- Sc2HfVO6 (space group R3): DFT-HSE06 calculated minimum direct band gap 3.05 eV, calculated band-gap energy (incl. SOC) 2.90 eV
- Cl6CsCuI (space group P1): DFT-HSE06 largest absolute integrated magnetization in any Cu atomic sphere 0.63 μB
- C2NSc6Se3 (space group C2/m): DFT-r2SCAN (ρλ)_max (worst transport axis) 38.1 ×10⁻¹⁶ Ω m²
- PbS3Ti (space group P4mm): DD-RSH-CAM calculated direct band gap 1.577 eV
- Al8Cr4Dy (space group I4/mmm): DFT-r2SCAN magnetic ordering temperature in the mean-field approximation with 4f moments omitted 2800 K, paramagnetic Curie temperature θ_p with 4f moments omitted -1570 K, energy width of the spin-wave spectrum 599 meV
- AgPt2Sr2 (space group Immm): DFT-r2SCAN plasma frequency 4.21 eV, RMS Fermi velocity 7.21 ×10⁵ m/s, ρλ 21.1 ×10⁻¹⁶ Ω m², minimum plasma frequency 3.33 eV, largest principal value of ω_p 5.22 eV, product of resistivity and electron mean free path along the most favourable axis 15.2 ×10⁻¹⁶ Ω m²
- Bi9CaLa2 (space group P4/mmm): r²SCAN+rVV10 (ρλ)_max (worst transport axis) 19.2 ×10⁻¹⁶ Ω m²
- AuMgTiZn (space group F-43m): DFT (LDA) (remark: without LO-TO splitting) maximum zone-center phonon frequency (no LO-TO splitting) 295 cm⁻¹
- CNb2P (space group P63/mmc): DFT-r2SCAN elastic constant C11 383 GPa, elastic constant C12 119 GPa, elastic constant C13 172 GPa, elastic constant C33 416 GPa, elastic constant C44 193 GPa
- MgPb3Sn2Se6 (space group P3m1), -1% uniaxial strain along [11-20]: DFT-PBEsol atomic volume 26.3 Å^3/atom
- Ca4Ga3Si (space group Pmm2): DFT-r2SCAN atomic volume 25.7 Å^3/atom
- La2Si2O7 (space group P21/c), electrons: r²SCAN+SOC 600 K Seebeck coefficient when doped to 1e+18 carriers per cubic centimeter -552 μV/K, 600 K Seebeck coefficient when doped to 1e+19 carriers per cubic centimeter -356 μV/K, 600 K Seebeck coefficient when doped to 1e+20 carriers per cubic centimeter -177 μV/K, 600 K Seebeck coefficient when doped to 1e+21 carriers per cubic centimeter -63 μV/K